Computed values

Compound  Symmetry  Case  Method  Remark  Result
Zr<sub>5</sub>SiSb<sub>3</sub>  P6<sub>3</sub>/mcm  -  PBEsol + SOC  -  plasma energy ħω_p along a 2.1 eV; plasma frequency ω<sub>p</sub> along c 2.8 eV
BaCaZnIn  F-43m  (110) slab, 8.3 Å thick  BEEF-vdW  doubtful: it includes the strain energy of another functional's geometry  surface energy per unit area 0.53 J m⁻²
C<sub>15</sub>H<sub>11</sub>NO<sub>3</sub>S  P-1  -  r²SCAN+rVV10  -  d<sub>NN</sub>(C–H) 1.08 Å; d<sub>NN</sub>(C–O) 1.21 Å; shortest C–C bond length 1.38 Å; d<sub>NN</sub>(C–N) 1.41 Å; d<sub>NN</sub>(N–S) 1.71 Å
InSbSeTe<sub>2</sub>  C2/m  -  rVV10  -  ΔE<sub>f</sub> -0.25 eV atom⁻¹
La<sub>2</sub>VZnN  P4/mmm  -  DFT-r2SCAN  -  La-site V<sub>zz</sub> -20.0 ×10²¹ V/m²; EFG asymmetry parameter η at the La site 0.11; abs(C<sub>Q</sub>) for La 99.4 MHz; highest NQR transition frequency for La 21.3 MHz; V-site V<sub>zz</sub> -15.8 ×10²¹ V/m²; EFG asymmetry parameter η at the V site 0.00
HfNi<sub>2</sub>Si<sub>2</sub>  I4/mmm  -  N12  without LO-TO splitting  highest-frequency Γ mode without LO–TO splitting 520 1/cm
TiSSe  Pnma  cell parameters taken from ZrSSe  DFT-HSE06  -  theoretical min. direct gap 1.514 eV
GaAl<sub>2</sub>N<sub>3</sub>  Cmc2<sub>1</sub>  temperature: 300, grain: 20  DFT-HSE06  -  largest eigenvalue of the κ<sub>l</sub> tensor at 300 K (HSE06 + BTE) 119.49 W/(m K); isotopically pure mean κ<sub>L</sub> at 300 K (HSE06, BTE) 115.22 W/(m K); τ<sub>4ph</sub>⁻¹/τ<sub>tot</sub>⁻¹ for heat-carrying phonons at T = 300 K (HSE06, Boltzmann equation) 1.6 %; MFP below which phonons contribute 50% of κ<sub>lat</sub> at 300 K (HSE06, BTE) 669.1 nm; aa component of the lattice thermal conductivity tensor at 300 K (phonon Boltzmann equation, DFT-HSE06) 105.14 W/(m K); κ<sub>ph</sub>,b (300 K, HSE06 BTE) 109.02 W/(m K)